Computed values

We ran r²SCAN on the complex formed by substitutional S on the O site and substitutional F on the O site in monoclinic HfO2 (remark: a level of F_O–S_O may be missing) and found that its binding energy (F(O)^+ + S(O)^2+ → (F(O)-S(O))^3+, positive means attraction) is -0.11 eV and its binding energy (F(O)^+ + S(O)^0 → (F(O)-S(O))^+, positive means attraction) is 0.29 eV. We ran r²SCAN on tetragonal Sr2Pd3Sn4Bi intermetallic [P-4m2, No. 115] and found that its bare conduction-electron plasma energy Ep is 3.76 eV, its lowest bare plasma energy over all polarisations is 2.47 eV, its lowest bulk plasmon energy is 11.96 eV, its Q_LSP (−ε′/ε″) at 633 nm is 0.35, its αs (opaque sample) is 40 % and its visible light transmission (VLT) through a 10 nm film is 32 %. We ran r²SCAN on ordered inverse spinel MgIn2O4 [P4_122, No. 91] (at a temperature of 600 K) and found that its κph ∥ a is 6.6 W m⁻¹ K⁻¹, its lattice thermal conductivity along [010] is 6.6 W m⁻¹ K⁻¹ and its phonon thermal conductivity parallel to c is 7.1 W m⁻¹ K⁻¹. When rhombohedral lanthanum copper palladium oxide (La2CuPdO6) [R-3, No. 148] is calculated with r²SCAN, the volume dependence of the magnetic moment, ∂ln m/∂ln V is 0.28 and the inverse volume compressibility is 174 GPa. We ran HSE06 on triclinic In2 Mn1 S3 Se1 [P1, No. 1] and found that its calculated electronic band gap is 2.39 eV. We ran r2SCAN with spin–orbit coupling on monoclinic barium bismuth aluminum selenide (BaBiAlSe4) [P2_1/m, No. 11] and found that its spin splitting ΔEVB is 0.00 meV, its valence-band linear Rashba/Dresselhaus spin-splitting coefficient is 0.00 eV Å, its conduction-band spin splitting is 0.00 meV and its spin-splitting parameter α of the conduction band is 0.00 eV Å. We ran HSE06 on orthorhombic In2 S2 Se2 Sr1 [F222, No. 22] and found that its calculated electronic band gap is 2.90 eV. We ran rev-vdW-DF2 on MnFe2Co [R-3m] and found that its magnetic moment is 2.32 μ_B/atom.